* LaSc2Te4 in Cmcm: r2SCAN+rVV10 net magnetic moment per f.u. 0.00 μB
* triclinic Ca4Ni3V(P2O7)4 in P1: r2SCAN+U (remark: the magnetic order is undecided) net magnetic moment per f.u. 1.00 μB
* rhombohedral YCr(BO3)2 in R-3: r2SCAN+U (remark: the magnetic order is undecided) net magnetic moment per f.u. 3.0 μB
* filled skutterudite CeRu4Sb12: PBEsol (remark: in its own antiferromagnetic order) net magnetic moment per f.u. 0.00 μB
* orthorhombic Pr2Ni3Ge5 in Ibam: r²SCAN (remark: 4f moments left out) net magnetic moment per f.u. 0.00 μB
* trigonal VZrPtS6 in P3m1: HSE06+D3(BJ) (remark: another spin order may be lower) net magnetic moment per f.u. 1.00 μB
* Y4IrSe3 in Cmmm: r²SCAN net magnetic moment per f.u. 0.00 μB
* triclinic MgNb6O16 in P1: r²SCAN net magnetic moment per f.u. 0.00 μB